Within r2SCAN meta-GGA, Ti2PdZn in I4/mmm, No. 139 is found to have a bulk modulus of 134 GPa.
cubic Laves phase LaOs2 was studied in r2SCAN meta-GGA, where its net moment equals 0.00 μB per atom.
AgInGa4Te8 in C2 was studied in r2SCAN+rVV10 and r2SCAN (remark: signs depend on the cell's orientation), where its piezoelectric strain coefficient (d14) equals 0.3 pC/N, its piezoelectric strain coefficient (d16) equals 2.0 pC/N, its piezoelectric strain coefficient (d21) equals 2.5 pC/N, its piezoelectric strain coefficient (d22) equals -1.1 pC/N, its piezoelectric strain coefficient (d23) equals -1.5 pC/N and its piezoelectric strain coefficient (d25) equals 1.0 pC/N.
Within r2SCAN+rVV10 with HSE06 band edges, Ag on the In site (Ag_In) in AgInSeS in Cc, No. 9 (remark: further charges may be stable) is found to have a transition level above valence band (-1/-2) of 1.08 eV and a transition level below conduction band (-1/-2) of 0.14 eV.
Within r2SCAN meta-GGA, MgLaCu2Sb2 in P-3m1 is found to have a calculated band gap of 0.00 eV.
Within r2SCAN meta-GGA, Nb3V2B6 in Cmmm (remark: metallic, and in good metals electrons carry most of the heat) is found to have a bulk over shear modulus of 1.28, a longitudinal sound speed of 9.23 km/s, a transverse sound speed of 5.71 km/s, a mean sound speed of 6.30 km/s, a Debye temperature of 871 K and a minimum lattice thermal conductivity of 2.5 W/(m K).
ZrTe2 in C2/m, No. 12 was studied in r2SCAN+rVV10, where its interband ε2 (0.5 eV) equals 7.3, its interband ε2 (0.75 eV) equals 11, its interband ε2 (1 eV) equals 9.8, its interband ε2 (1.25 eV) equals 11, its interband ε2 (1.5 eV) equals 11 and its interband ε2 (2 eV) equals 10.
Sc2CuIn in P4/mmm, No. 123 was studied in r2SCAN meta-GGA, where its resistivity times mean free path along worst axis equals 16.5 ×10⁻¹⁶ Ω m².
Within r2SCAN meta-GGA, YAgHfS4 in Imma, No. 74 is found to have a rms displacement at 298 K (Ag, a) of 0.127 Å, a rms displacement at 298 K (Ag, b) of 0.140 Å, a rms displacement at 298 K (Ag, c) of 0.128 Å, a rms displacement at 298 K (Y, a) of 0.111 Å, a rms displacement at 298 K (Y, b) of 0.100 Å and a rms displacement at 298 K (Y, c) of 0.107 Å.
Within r2SCAN meta-GGA, Co3IrSb4TeSe3 in R3 is found to have a volume of 19.1 Å³ per atom.
Within GGA-PBEsol, TiSiO4 in I-4m2, No. 119 (remark: doubtful) is found to have a hole mass (harmonic mean over directions) of 3.913 m_e.
the Si1−xGex (x = 0.6875)/Si1−xGex (x = 0.5625) interface, (001) orientation, at the in-plane lattice constant of Si0.4375Ge0.5625 was studied in HSE06 + SOC, where its electron barrier from the first layer into the second equals -0.095 eV, its hole barrier from the first layer into the second equals 0.131 eV, its calculated first layer's gap equals 0.922 eV and its calculated second layer's gap equals 0.958 eV.
Fm-3m Rh(111) on P63/mmc AuSn(10-11), fit 2 was studied in r2SCAN+rVV10, where its work of separation equals 3.09 J/m², its shortest distance across equals 2.55 Å and its contact potential equals 0.920 eV.
TiFePt6 in P4/mmm, No. 123 was studied in r2SCAN meta-GGA, where its shear modulus equals 106 GPa, its Young's modulus equals 279 GPa, its Poisson ratio equals 0.32, its density equals 17.8 g/cm³, its hydrostatic bulk modulus equals 254 GPa and its universal anisotropy index equals 0.31.
Within r2SCAN meta-GGA, ordered Ge0.25Si0.75 in P-4m2, No. 115 is found to have a volume of 20.7 Å³ per atom.
La11Cu4Si6 in C2/m was studied in r2SCAN meta-GGA, where its nearest neighbours (Cu–Cu) equals 2.52 Å, its nearest neighbours (Cu–Si) equals 2.56 Å, its nearest neighbours (La–Cu) equals 2.98 Å and its nearest neighbours (La–Si) equals 3.14 Å.
Rh2PtNiAl4 in R-3m, No. 166 (+3% [1-100]/[0001] shear strain) was studied in MACE-MPA-0 (machine-learned potential), where its lowest optical phonon at the zone centre (negative if imaginary) equals 85.89 cm⁻¹.
Within r2SCAN meta-GGA, LaRh3BP in Cmcm is found to have a quadrupole coupling size (B) of 0.440 MHz, a highest NQR line (B) of 0.226 MHz, a field gradient Vzz (P) of -5.29 ×10²¹ V/m² and a field gradient's asymmetry (P) of 0.26.
Within HSE06 + SOC, Ba2CaIn2As4 in C2/m, No. 12 is found to have a undoped Seebeck coefficient (best conducting, 600 K) of -701 μV/K, a undoped Seebeck coefficient (best conducting, 900 K) of -519 μV/K, a undoped Seebeck coefficient (second, 600 K) of 303 μV/K, a undoped Seebeck coefficient (second, 900 K) of 321 μV/K, a undoped Seebeck coefficient (third, 600 K) of -315 μV/K and a undoped Seebeck coefficient (third, 900 K) of -266 μV/K.
h-BN monolayer supported on Sc (0001) was studied in r2SCAN+rVV10, where its unrelaxed work of separation equals 1.622 J/m², its spacing equals 2.262 Å, its work function of the contact equals 3.676 eV and its change of vacuum level on adding the sheet equals -0.779 eV.
Within r2SCAN meta-GGA, La2InSn9 in P4/mmm, No. 123 is found to have a mean Bader basin volume (La) of 23.2 Å³, a mean Bader basin volume (In) of 24.1 Å³ and a mean Bader basin volume (Sn) of 28.9 Å³.
Within r2SCAN meta-GGA, Na6IF12 in R-3, No. 148 is found to have a net spin moment (with spin-orbit coupling) of 1.00 μB per formula unit.
Nb2RuPdSn2 in I-42d was studied in r2SCAN meta-GGA, where its bulk over shear modulus equals 2.48, its longitudinal sound speed equals 5.30 km/s, its transverse sound speed equals 2.72 km/s, its mean sound speed equals 3.04 km/s, its Debye temperature equals 335 K and its minimum lattice thermal conductivity equals 0.82 W/(m K).
Si3C in C2/m (-0.75% biaxial strain in the (001) plane) was studied in r2SCAN meta-GGA, where its lowest optical phonon at the zone centre (negative if imaginary) equals 47.63 cm⁻¹.